Computed values

Cs2CuMnI6 (I4/mmm) | r2SCAN+U+rVV10 | modulus of the copper nuclear quadrupole coupling e²Qq/h 26.5 MHz | max. NQR freq. (Cu) 13.3 MHz | electric field gradient Vzz at Mn -5.68 ×10²¹ V/m² | asymmetry parameter of the electric field gradient at Mn 0.00 | modulus of the manganese nuclear quadrupole coupling e²Qq/h 45.3 MHz | max. NQR freq. (Mn) 13.6 MHz
Al2TiI4Br4 (C2/m, #12) | r2SCAN+U+rVV10 | modulus of the titanium nuclear quadrupole coupling e²Qq/h 29.6 MHz | max. NQR freq. (Ti) 6.18 MHz | electric field gradient Vzz at I 37.8 ×10²¹ V/m² | asymmetry parameter of the electric field gradient at I 0.85 | modulus of the iodine nuclear quadrupole coupling e²Qq/h 629 MHz | max. NQR freq. (I) 170 MHz
CrSbS2 (R-3m, #166) | r²SCAN | modulus of the antimony nuclear quadrupole coupling e²Qq/h 357 MHz | max. NQR freq. (Sb) 107 MHz | electric field gradient Vzz at S 5.04 ×10²¹ V/m² | asymmetry parameter of the electric field gradient at S 0.00 | modulus of the sulfur nuclear quadrupole coupling e²Qq/h 8.46 MHz | max. NQR freq. (S) 4.23 MHz
LaYPdCu (Amm2) | r²SCAN | modulus of the copper nuclear quadrupole coupling e²Qq/h 25.2 MHz | max. NQR freq. (Cu) 13.7 MHz
SrCaRu (C2/m, #12) | r2SCAN+rVV10 | modulus of the calcium nuclear quadrupole coupling e²Qq/h 2.78 MHz | max. NQR freq. (Ca) 0.571 MHz | electric field gradient Vzz at Ru 9.20 ×10²¹ V/m² | asymmetry parameter of the electric field gradient at Ru 0.24 | modulus of the ruthenium nuclear quadrupole coupling e²Qq/h 102 MHz | max. NQR freq. (Ru) 30.4 MHz
Rb4OIBr (Cmcm, #63) | r2SCAN+rVV10 | modulus of the iodine nuclear quadrupole coupling e²Qq/h 58.5 MHz | max. NQR freq. (I) 17.4 MHz | electric field gradient Vzz at Br -1.77 ×10²¹ V/m² | asymmetry parameter of the electric field gradient at Br 0.30 | modulus of the bromine nuclear quadrupole coupling e²Qq/h 13.2 MHz | max. NQR freq. (Br) 6.71 MHz
BaCu3Zn2 (P6/mmm) | r²SCAN | modulus of the copper nuclear quadrupole coupling e²Qq/h 22.9 MHz | max. NQR freq. (Cu) 11.4 MHz | electric field gradient Vzz at Zn -3.50 ×10²¹ V/m² | asymmetry parameter of the electric field gradient at Zn 0.00 | modulus of the zinc nuclear quadrupole coupling e²Qq/h 10.3 MHz | max. NQR freq. (Zn) 3.10 MHz
CsOsO3N (cesium osmiamate) (Pnma, #62) | r²SCAN | modulus of the nitrogen nuclear quadrupole coupling e²Qq/h 1.46 MHz | max. NQR freq. (N) 1.14 MHz